DFT results

At the r2SCAN, intrinsic part, bands filled at 300 K level, Hf4WMoTe4 (Cmmm) shows a r2SCAN SHC of -278 ħ/e S/cm and a SHC for spin along the spin-current direction (r2SCAN) of 211 ħ/e S/cm.